Simulation summary

| Compound | Symmetry | System | Method | E_surf [J/m^2] |
|---|---|---|---|---|
| β-Ti3Au | Pm-3n | (211) surface | r2SCAN meta-GGA | 2.1 |